{"compound": "HfTi₂B₆", "space_group": "P6/mmm", "system": "spin-orbit: if heavy", "method": "the Boltzmann equation for a metal (on r²SCAN's electron-phonon coupling, with PBEsol's spin-orbit correction)", "phonon-limited resistivity at 300 K in r2SCAN, with any correction for spin-orbit coupling [μΩ cm]": 6.97, "phonon-limited resistivity at 300 K along the best direction in r2SCAN, with any correction for spin-orbit coupling [μΩ cm]": 6.20, "ratio of the highest to the lowest resistivity by direction in r2SCAN, with any correction for spin-orbit coupling": 1.50, "mean free path of electrons at 300 K in r2SCAN, with any correction for spin-orbit coupling [nm]": 37.1, "Drude lifetime of the electrons at 300 K in r2SCAN, with any correction for spin-orbit coupling [fs]": 47.9}